Calculated properties

r2SCAN+rVV10 run on Sc3OCl7 (No. 156) finished: relaxation strain of the exfoliated layer = 0.0 %, interlayer distance in the bulk crystal = 5.83 angstrom, closest interlayer contact distance = 3.61 angstrom